{"compound": "CdIn4P4S", "space_group": "R3m", "method": "r²SCAN+rVV10, without spin-orbit coupling, averaged at 300 K, over all directions", "average hole effective mass [m0]": 0.70}
{"compound": "Ac2H4S2Sr", "space_group": "I4/mmm", "method": "r²SCAN, averaged at 300 K, over all directions", "average hole effective mass [m0]": 0.54}